First-principles data

compound & method & remark & E_v(ZnGeAs2) - E_v(CdSnP2) [eV] & E_c(ZnGeAs2) - E_c(CdSnP2) [eV] \\
\hline
ZnGeAs2(100)/CdSnP2(100) interface, fit 2 & r2SCAN+rVV10 with HSE06 band edges & not checked against measurements & 0.45 & 0.27 \\